Calculated properties

We ran r2SCAN on SrP2O6 in P21/c and found that its rms displacement at 298 K (Sr, a) is 0.104 Å, its rms displacement at 298 K (Sr, b) is 0.090 Å, its rms displacement at 298 K (Sr, c) is 0.095 Å, its rms displacement at 298 K (P, a) is 0.084 Å, its rms displacement at 298 K (P, b) is 0.092 Å and its rms displacement at 298 K (P, c) is 0.094 Å.

When stannite Cu2ZnSiTe4 is calculated with r2SCAN+rVV10, the rms displacement at 298 K (Te, c) is 0.099 Å and the rms displacement at 298 K (Te, perpendicular to c) is 0.101 Å.

We ran r2SCAN on GdYScSbO7 in Imma and found that its rms displacement at 298 K (Sc, a) is 0.063 Å, its rms displacement at 298 K (Sc, b) is 0.061 Å, its rms displacement at 298 K (Sc, c) is 0.061 Å, its rms displacement at 298 K (Sb, a) is 0.050 Å, its rms displacement at 298 K (Sb, b) is 0.049 Å and its rms displacement at 298 K (Sb, c) is 0.051 Å.

When scheelite-type BaWO4 is calculated with r2SCAN, the rms displacement at 298 K (Ba, c) is 0.089 Å, the rms displacement at 298 K (Ba, perpendicular to c) is 0.098 Å, the rms displacement at 298 K (W, c) is 0.098 Å, the rms displacement at 298 K (W, perpendicular to c) is 0.085 Å, the rms displacement at 298 K (O, c) is 0.120 Å and the rms displacement at 298 K (O, perpendicular to c) is 0.119 Å.

We ran r2SCAN+rVV10 on Rh2Te2IBr in Cm and found that its rms displacement at 298 K (I, a) is 0.105 Å, its rms displacement at 298 K (I, b) is 0.092 Å, its rms displacement at 298 K (I, c) is 0.101 Å, its rms displacement at 298 K (Br, a) is 0.113 Å, its rms displacement at 298 K (Br, b) is 0.105 Å and its rms displacement at 298 K (Br, c) is 0.105 Å.

We ran r2SCAN on BaZn(CO3)F2 in P63/m and found that its rms displacement at 298 K (Ba, c) is 0.091 Å, its rms displacement at 298 K (Ba, perpendicular to c) is 0.097 Å, its rms displacement at 298 K (Zn, c) is 0.095 Å, its rms displacement at 298 K (Zn, perpendicular to c) is 0.088 Å, its rms displacement at 298 K (C, c) is 0.096 Å and its rms displacement at 298 K (C, perpendicular to c) is 0.078 Å.

We ran r2SCAN+U on Zn2VO(PO4)2 in I4cm and found that its rms displacement at 298 K (Zn, c) is 0.106 Å, its rms displacement at 298 K (Zn, perpendicular to c) is 0.100 Å, its rms displacement at 298 K (V, c) is 0.136 Å, its rms displacement at 298 K (V, perpendicular to c) is 0.072 Å, its rms displacement at 298 K (P, c) is 0.099 Å and its rms displacement at 298 K (P, perpendicular to c) is 0.079 Å.

We ran r2SCAN on Mg2ScCr3Se8 in R-3m and found that its rms displacement at 298 K (Mg, c) is 0.104 Å, its rms displacement at 298 K (Mg, perpendicular to c) is 0.103 Å, its rms displacement at 298 K (Sc, c) is 0.097 Å, its rms displacement at 298 K (Sc, perpendicular to c) is 0.109 Å, its rms displacement at 298 K (Cr, c) is 0.089 Å and its rms displacement at 298 K (Cr, perpendicular to c) is 0.086 Å.